Calculated properties

crystal & symmetry & functional & mean Bader charge (Na) [e] & mean Bader charge (Pd) [e] & mean Bader charge (In) [e] & mean Bader charge (O) [e] \\
\hline
cubic NaPd$_{6}$InO$_{8}$ & No. 200 & r2SCAN & 0.89 & 0.85 & 1.91 & -0.99 \\